Calculated properties

yttrium rhenium boride (YReB₂) (space group Pnma), (011)-oriented surface
functional: r²SCAN
surface energy per unit area: 2.32 J/m²

FeB (iron monoboride) (space group I4₁/amd), (112)-oriented surface, top layer B, then Fe
functional: r²SCAN
surface energy per unit area: 2.13 J/m²

Ti8Hg4CN3 (space group P-3m1), (10-11) surface
functional: r²SCAN
surface energy per unit area: 1.78 J/m²

gallium tin tantalum oxide (Ga₁₅Sn₈TaO₃₂) (space group P1), (010)-oriented surface
functional: r²SCAN
surface energy per unit area: 0.61 J/m²

Pr3Cu4Si4 (space group Immm), (001) surface
functional: r²SCAN
surface energy per unit area: 1.41 J/m²

Ti₂AlN MAX phase, (10-11)-oriented surface, top layer half a layer of N, then Al
functional: r²SCAN
surface energy per unit area: 2.11 J/m²

ScAlTeO₆ (space group P312), (10-11)-oriented surface
functional: r²SCAN
remark: may be polar
surface energy per unit area: 1.51 J/m²

titanium vanadium carbide (TiV₂C₂) (space group R-3m), (01-15)-oriented surface
functional: r²SCAN
surface energy per unit area: 2.26 J/m²